Simulation summary

EAM (force field) gives Fe1 Ni2 in #139 a cell volume V of 62.88 Å³, a number of formula units Z of 2 and a volume per atom of 10.48 Å³.
optB86b-vdW predicts that 1T-TiSe2 in #164 has a unit cell volume of 64.35 Å³ and a number of formula units Z of 1.
PET-OMat-S (machine-learned potential) predicts that SnSi2 in I4/mmm has a volume of the unit cell (6 atoms) of 118.7 Å³ and a volume per atom of 19.78 Å³.
PET-OMat-S (machine-learned potential) predicts that Br2 Cl4 Cs2 Sn1 in #139 has a unit cell volume (Z = 2) of 654.9 Å³.
DFT-LDA gives Au2 Be1 in #139 a unit cell volume of 81.84 Å³ and a number of atoms in the cell of 6.
r2SCAN meta-GGA predicts that La1 Na2 Se4 Y1 in #10 has a volume of the unit cell (8 atoms) of 216.0 Å³ and a volume per atom of 27.00 Å³.
r2SCAN meta-GGA predicts that Nb5 Ni2 Os11 in #65 has a cell volume V (36 atoms) of 528.1 Å³.
r²SCAN+U predicts that Fe1 Mg1 O4 Rh1 in #91 has a conventional cell volume of 299.0 Å³ and a number of formula units Z of 4.